Computed values

Within r2SCAN, Pd14GaTe [Amm2] is found to have an electrons per atom (filled shells, Te 5s) of 1.7, a band centre from the Fermi level (filled shells, Te 5s) of -12.76 eV, an electrons per atom (filled shells, Te 5p) of 3.7 and a band centre from the Fermi level (filled shells, Te 5p) of -5.77 eV.
Within r2SCAN, Ca4Pu3ZrN8 [R-3m] is found to have an electrons per atom (filled shells, Pu 6d) of 1.7, an electrons per atom (filled shells, Pu 5f) of 4.9 and an electrons per atom (filled shells, Zr 4d) of 2.1.
ZrRuGa5 [P4/mmm, No. 123] was studied in r2SCAN, where its electrons per atom (filled shells, Ga 4p) equals 2.0 and its band centre from the Fermi level (filled shells, Ga 4p) equals -4.02 eV.
Within r2SCAN, Hf2Zn2C [R-3m, No. 166] is found to have an electrons per atom (filled shells, Hf 5d) of 3.1, a band centre from the Fermi level (filled shells, Hf 5d) of -2.82 eV, an electrons per atom (filled shells, Zn 3d) of 10, a band centre from the Fermi level (filled shells, Zn 3d) of -7.60 eV, an electrons per atom (filled shells, C 2p) of 3.3 and a band centre from the Fermi level (filled shells, C 2p) of -3.70 eV.
K2PbS2 [P21/c, No. 14] was studied in r2SCAN+rVV10, where its electrons per atom (filled shells, K 3p) equals 6.0, its band centre from the valence band top (filled shells, K 3p) equals -13.51 eV, its electrons per atom (filled shells, Pb 6s) equals 1.8, its band centre from the valence band top (filled shells, Pb 6s) equals -7.09 eV, its electrons per atom (filled shells, Pb 6p) equals 1.8 and its electrons per atom (filled shells, S 3p) equals 5.0.
Within r2SCAN, Sr2Pd2Sn3 [C2/m, No. 12] is found to have an electrons per atom (filled shells, Pd 4d) of 9.4, a band centre from the Fermi level (filled shells, Pd 4d) of -3.40 eV, an electrons per atom (filled shells, Sn 5s) of 1.5, a band centre from the Fermi level (filled shells, Sn 5s) of -7.53 eV, an electrons per atom (filled shells, Sn 5p) of 3.0 and a band centre from the Fermi level (filled shells, Sn 5p) of -2.84 eV.
Within r2SCAN, Sr2Pd4SnSb3 [P-4m2, No. 115] is found to have an electrons per atom (filled shells, Sb 5s) of 1.6, a band centre from the Fermi level (filled shells, Sb 5s) of -9.77 eV, an electrons per atom (filled shells, Sb 5p) of 3.7 and a band centre from the Fermi level (filled shells, Sb 5p) of -3.25 eV.
Within r2SCAN, Sc7Bi [Fm-3m] is found to have an electrons per atom (filled shells, Sc 3d) of 1.9, a band centre from the Fermi level (filled shells, Sc 3d) of -0.93 eV, an electrons per atom (filled shells, Bi 6s) of 1.7, a band centre from the Fermi level (filled shells, Bi 6s) of -11.54 eV, an electrons per atom (filled shells, Bi 6p) of 3.9 and a band centre from the Fermi level (filled shells, Bi 6p) of -3.37 eV.
Within r2SCAN, KTa3O6(TeO3)2 [Pbcm, No. 57] is found to have an electrons per atom (filled shells, K 3p) of 6.0, a band centre from the valence band top (filled shells, K 3p) of -11.62 eV, an electrons per atom (filled shells, Ta 5d) of 2.3, a band centre from the valence band top (filled shells, Ta 5d) of -3.74 eV, an electrons per atom (filled shells, Te 5s) of 1.4 and a band centre from the valence band top (filled shells, Te 5s) of -7.80 eV.
Pd12GeBi3 [P4/mmm, No. 123] was studied in r2SCAN, where its electrons per atom (filled shells, Pd 4d) equals 9.3, its band centre from the Fermi level (filled shells, Pd 4d) equals -3.01 eV, its electrons per atom (filled shells, Ge 4s) equals 1.5, its band centre from the Fermi level (filled shells, Ge 4s) equals -8.98 eV, its electrons per atom (filled shells, Ge 4p) equals 2.5 and its band centre from the Fermi level (filled shells, Ge 4p) equals -4.70 eV.
Within r2SCAN+U, BaSr7Co2Fe6O24 [Amm2] is found to have an electrons per atom (filled shells, Ba 5p) of 5.9, a band centre from the Fermi level (filled shells, Ba 5p) of -10.14 eV, an electrons per atom (filled shells, Co 3d) of 6.7, a band centre from the Fermi level (filled shells, Co 3d) of -5.25 eV, an electrons per atom (filled shells, Fe 3d) of 5.6 and a band centre from the Fermi level (filled shells, Fe 3d) of -5.92 eV.
Within r2SCAN+U, K4LaNp3O12 [C2/m, No. 12] is found to have an electrons per atom (filled shells, K 3p) of 6.0, a band centre from the valence band top (filled shells, K 3p) of -12.85 eV, an electrons per atom (filled shells, La 5d) of 1.1, a band centre from the valence band top (filled shells, La 5d) of -3.62 eV, an electrons per atom (filled shells, La 4f) of 0.3 and a band centre from the valence band top (filled shells, La 4f) of -2.64 eV.
Pb2OSe [Pnma, No. 62] was studied in r2SCAN, where its electrons per atom (filled shells, Pb 6s) equals 1.8, its band centre from the valence band top (filled shells, Pb 6s) equals -6.77 eV, its electrons per atom (filled shells, Pb 6p) equals 1.2, its band centre from the valence band top (filled shells, Pb 6p) equals -2.51 eV, its electrons per atom (filled shells, O 2p) equals 4.9 and its band centre from the valence band top (filled shells, O 2p) equals -2.31 eV.
Ce8Gd2O19 [P-4m2, No. 115] was studied in r2SCAN, where its electrons per atom (filled shells, Ce 5d) equals 1.3, its band centre from the valence band top (filled shells, Ce 5d) equals -2.66 eV, its electrons per atom (filled shells, Ce 4f) equals 0.9, its band centre from the valence band top (filled shells, Ce 4f) equals -1.14 eV, its electrons per atom (filled shells, Gd 5d) equals 1.2 and its band centre from the valence band top (filled shells, Gd 5d) equals -2.19 eV.
Within r2SCAN, LaYMn4Ge4 [P4/mmm, No. 123] is found to have an electrons per atom (filled shells, Mn 3d) of 5.6, a band centre from the Fermi level (filled shells, Mn 3d) of -3.21 eV, an electrons per atom (filled shells, Ge 4s) of 1.4, a band centre from the Fermi level (filled shells, Ge 4s) of -9.22 eV, an electrons per atom (filled shells, Ge 4p) of 3.3 and a band centre from the Fermi level (filled shells, Ge 4p) of -3.19 eV.
CoZnSb [Pnma, No. 62] was studied in r2SCAN, where its electrons per atom (filled shells, Co 3d) equals 8.1, its band centre from the Fermi level (filled shells, Co 3d) equals -1.75 eV, its electrons per atom (filled shells, Zn 3d) equals 10, its band centre from the Fermi level (filled shells, Zn 3d) equals -7.64 eV, its electrons per atom (filled shells, Sb 5s) equals 1.7 and its band centre from the Fermi level (filled shells, Sb 5s) equals -10.16 eV.
Within r2SCAN, LaRuZn [P-62m, No. 189] is found to have an electrons per atom (filled shells, Zn 3d) of 9.9 and a band centre from the Fermi level (filled shells, Zn 3d) of -7.07 eV.
Within r2SCAN, MgIn2GeO6 [R3, No. 146] is found to have an electrons per atom (filled shells, Ge 4p) of 0.9, a band centre from the valence band top (filled shells, Ge 4p) of -4.01 eV, an electrons per atom (filled shells, O 2p) of 5.0 and a band centre from the valence band top (filled shells, O 2p) of -2.05 eV.
Y3Zn9Si2 [Immm, No. 71] was studied in r2SCAN, where its electrons per atom (filled shells, Y 4d) equals 2.8, its band centre from the Fermi level (filled shells, Y 4d) equals -2.23 eV, its electrons per atom (filled shells, Zn 3d) equals 9.9, its band centre from the Fermi level (filled shells, Zn 3d) equals -7.63 eV, its electrons per atom (filled shells, Si 3p) equals 3.8 and its band centre from the Fermi level (filled shells, Si 3p) equals -3.46 eV.
(ClO2)SbF6 [P2/c, No. 13] was studied in r2SCAN+rVV10, where its electrons per atom (filled shells, Sb 5s) equals 0.6, its band centre from the valence band top (filled shells, Sb 5s) equals -6.48 eV, its electrons per atom (filled shells, Sb 5p) equals 0.8, its band centre from the valence band top (filled shells, Sb 5p) equals -3.32 eV, its electrons per atom (filled shells, Cl 3p) equals 2.7 and its band centre from the valence band top (filled shells, Cl 3p) equals -6.49 eV.
Within r2SCAN, SnPO4 [C2/m, No. 12] is found to have an electrons per atom (filled shells, O 2p) of 5.0 and a band centre from the valence band top (filled shells, O 2p) of -3.44 eV.
Within r2SCAN, Y2NiPd [P21/m] is found to have an electrons per atom (filled shells, Y 4d) of 2.0, a band centre from the Fermi level (filled shells, Y 4d) of -2.06 eV, an electrons per atom (filled shells, Ni 3d) of 8.9, a band centre from the Fermi level (filled shells, Ni 3d) of -1.58 eV, an electrons per atom (filled shells, Pd 4d) of 9.3 and a band centre from the Fermi level (filled shells, Pd 4d) of -3.63 eV.
Within r2SCAN, Ti4GeC2Bi [P-6m2, No. 187] is found to have an electrons per atom (filled shells, C 2p) of 3.4, a band centre from the Fermi level (filled shells, C 2p) of -3.71 eV, an electrons per atom (filled shells, Bi 6s) of 1.7, a band centre from the Fermi level (filled shells, Bi 6s) of -12.01 eV and an electrons per atom (filled shells, Bi 6p) of 3.5.
Within r2SCAN, CaMgGeO4 [Pnma, No. 62] is found to have an electrons per atom (filled shells, Ge 4s) of 0.5, a band centre from the valence band top (filled shells, Ge 4s) of -5.97 eV, an electrons per atom (filled shells, Ge 4p) of 1.0, a band centre from the valence band top (filled shells, Ge 4p) of -3.20 eV, an electrons per atom (filled shells, O 2p) of 5.2 and a band centre from the valence band top (filled shells, O 2p) of -1.55 eV.